Calculated properties

PBEsol gives MnFeZn₄ (space group P4/mmm) (+0.8% uniaxial strain along [100]) a density of states within about 0.2 eV of the Fermi energy of 0.489 states/eV per atom, a spin polarization P close to the Fermi level of -20.59 %, a highest spin moment of any atom of 2.644 Bohr magnetons, an energy relative to the unstrained structure of 0.366 meV/atom and a longitudinal stress in uniaxial tension (+) or compression (−) of 1.027 GPa. a learned potential, on a structure that the potential relaxed and DFT didn't gives Ta3Ni2B (space group P63/mcm) a volume after relaxation with a machine-learning interatomic potential instead of DFT of 14.25 A^3/atom, a ΔE_f with both energy and relaxation from an ML potential instead of DFT of -0.047 eV atom⁻¹ and a MLP-predicted formation energy with respect to competing phases for a structure relaxed by the MLP only, without DFT of 418 meV/atom. HSE06 predicts that Co₂RuSn (space group Fm-3m) (remark: doubtful: the cell is unstable against strain in DFT) has a bulk modulus K of 147 GPa. r²SCAN gives Zn₄O₃S (space group I-42m) a frequency of the strongest IR mode of 327 1/cm, an integrated IR intensity (strongest peak) of 1384 km/mol, a total infrared absorption intensity of 3942 km/mol and a highest LO frequency of the IR-active modes of 526 1/cm. r2SCAN+rVV10 predicts that Ba₄Fe₃Se₁₀ (space group P2₁/c) has an energy above hull (E_hull) of 0.0 meV/atom, a cohesive energy of 4.33 eV atom⁻¹ and a theoretical density of 5.51 g/cc. PBEsol predicts that TaNb₄W₅ (space group P4/mmm) has an atomic volume of 16.5 A^3/atom. r2SCAN+rVV10+SOC predicts that Pb5SnSe6 (space group P4/mmm) has a heat of formation of -0.55 eV atom⁻¹. rVV10 gives PbZnTe₂ (space group R3m) (-1% biaxial strain in the (0001) plane) a hole effective mass (harmonic mean over directions) of 0.351 m_0, an energy relative to the unstrained structure of 1.351 meV/atom and a mean in-plane normal stress in the tension-positive convention of -0.613 GPa. r2SCAN+U predicts that MnAlO₃ (space group P-1) has a ratio of bulk modulus to shear modulus of 1.86, a longitudinal sound velocity v_L of 8.89 km s⁻¹, a sound velocity v_T (shear mode) of 4.97 km s⁻¹, a mean acoustic wave velocity of 5.54 km s⁻¹, a characteristic Debye temperature Θ of 781 K and a minimum lattice thermal conductivity of 2.4 W m-1 K-1. r²SCAN predicts that CaP₂N₄ (space group Cc) has an energy above hull (E_hull) of 77 meV/atom, a cohesive energy of 4.97 eV atom⁻¹ and a theoretical density of 3.22 g/cc. HSE06 predicts that a disordered solid solution of Mg₀.₂₅₇Cd₀.₇₄₃Se (space group F-43m) has a theoretical E_g^SOC of 1.88 eV and a theoretical bowing constant of the band gap of 0.39 eV. r2SCAN+U predicts that CuCoO₃ (space group R-3) has a root-mean-square displacement of Cu along one axis at 298 K of 0.054 Å, a root-mean-square displacement of Co along one axis at 298 K of 0.048 Å and a root-mean-square displacement of O along one axis at 298 K of 0.062 Å. r2SCAN+rVV10 shifted to the HSE06 gap gives Cs3SbS4 (space group Pnma) a refractive index along the a axis at 589 nm of 2.05, a n (E ∥ b, λ = 589 nm) of 2.05 and a n (E ∥ c, λ = 589 nm) of 2.03. M06-SX gives Cs2Rb2RhO4 (space group Cm) a theoretical energy band gap of 2.89 eV. r²SCAN gives CrMnSb₂ (space group P-3m1) a heat of formation of -0.19 eV atom⁻¹. r²SCAN predicts that NaPr₂OsO₆ (space group P2₁/c) has an electron DOS effective mass of 13 m_0, a CB effective density of states at room temperature of 1.2e+21 per cm³, an E(next same-spin CB) − E(lowest CB) of 0.00 eV, an effective mass of holes of 13 m_0, a hole density-of-states effective mass of 14 m_0 and a 300 K effective density of valence-band states N_V of 1.3e+21 per cm³.